1. ScNiPt2 in P4/mmm: r2SCAN net moment per formula unit 0.63 μB
2. CsCuSe in P4/nmm: r2SCAN net moment 0.00 μB/formula unit
3. Mn$_3$Pt$_{12}$Ag in P4/mmm, no. 123: r2SCAN total magnetic moment 0.00 μB per formula unit
4. CaBe$_2$P$_2$ in P$\bar{3}$m1, no. 164: r2SCAN magnetic moment per formula unit 0.00 μB
5. BaTiP2 in Cmme: r2SCAN magnetic moment 0.00 μB per formula unit
6. FrAgF$_3$ in I4/mcm, no. 140: r2SCAN magnetic moment per formula unit 0.00 μB
7. MgCuAl in F$\bar{4}$3m, no. 216: PBEsol magnetic moment per formula unit 0.00 μB
8. Rb$_2$AsS$_3$ in C2/m, no. 12: r2SCAN magnetic moment per formula unit 0.00 μB
9. Tc$_2$C in P$\bar{3}$m1, no. 164: r2SCAN+rVV10 net magnetic moment 0.00 μB/formula unit
10. K$_2$SrSn$_4$ in I4/mcm, no. 140: r2SCAN total magnetic moment 0.00 μB per formula unit
11. Sc$_6$MnTeSe in P$\bar{6}$2m, no. 189: PBEsol net magnetic moment 0.24 μB/formula unit
12. L21 Fe$_2$MnSi: r2SCANh (remark: in its own antiferromagnetic order) net magnetic moment 0.00 μB/formula unit
13. AlGeAsO6 in P321: r2SCAN+rVV10 net moment 0.00 μB/formula unit
14. YSi3 in I4/mmm: r2SCAN net magnetic moment 0.00 μB/formula unit
15. GdCuO$_2$ in I4$_1$/amd, no. 141: r2SCAN total spin moment 0.00 μB/formula unit
16. LiMgNiIn in F$\bar{4}$3m, no. 216: r2SCAN magnetic moment 0.00 μB/formula unit